First-principles data

cubic lanthanum trihydride | mBJ | computed excess of the least direct gap over the band gap in mBJ: 0.21 eV
MgSnP$_2$ (space group I$\bar{4}$2d) | mBJ | computed excess of the least direct gap over the band gap in mBJ: 0.00 eV